DFT results

Compound & Space group & Theory & Remark & Result \\
\hline
tetragonal SrCuO$_2$ & - & DFT (PBEsol) & - & cell volume 52.18 Å³; number of formula units Z 1 \\
Ce$_3$InH & Pm$\bar{3}$m & DFT (PBE) & - & cell volume 118.3 Å³; number of formula units Z 1 \\
Cr$_2$AlC MAX phase & P6$_3$/mmc & PET-OMat-S (machine-learned potential) & - & cell volume (Z = 2) 88.82 Å³ \\
FePt & Fddd & DFT (r2SCAN) & - & cell volume 223.5 Å³; number of atoms in the cell 16 \\
CdHgSe$_2$ & R3m & DFT (r2SCAN) & - & cell volume (hexagonal axes) 351.5 Å³; number of atoms in the cell 12 \\
LiMg$_2$Hg & Fm$\bar{3}$m & WC & - & cell volume 305.1 Å³; number of atoms in the cell 16 \\
HgSnBi$_2$ & P4/mmm & DFT (PBEsol) & - & cell volume 110.7 Å³; number of formula units Z 1; volume per atom 27.68 Å³ \\
2H-AgAlO$_2$ & - & r2SCAN0 & - & cell volume (Z = 2) 86.72 Å³ \\
Au$_4$CoSn$_2$S$_7$ & C2 & hybrid DFT (HSE06) & not the ground state & cell volume (Z = 2) 736.6 Å³ \\
MgPb2Se3 & P-3m1 & PET-OMat-S (machine-learned potential) & - & cell volume (6 atoms) 161.4 Å³ \\
FeNbTe$_3$ & P2$_1$/m & r2SCAN+rVV10 & - & cell volume 267.9 Å³; number of atoms in the cell 10 \\
FeSe & P6$_3$/mmc & PET-OMat-S (machine-learned potential) & - & cell volume (4 atoms) 66.81 Å³ \\
BCT-ZnO & - & MACE-MPA-0 (machine-learned potential) & - & cell volume (Z = 4) 104.3 Å³; volume per atom 13.04 Å³ \\
Ni$_5$Cu$_2$ & C2/m & PET-OMat-S (machine-learned potential) & - & cell volume (Z = 2) 154.1 Å³ \\
Cs2NaInF6 & Fm-3m & DFT (PBE) & - & cell volume (Z = 4) 745.8 Å³ \\
Cd$_2$ScN & R$\bar{3}$m & r2SCAN+D3(BJ) & - & cell volume (hexagonal axes, Z = 3) 218.3 Å³ \\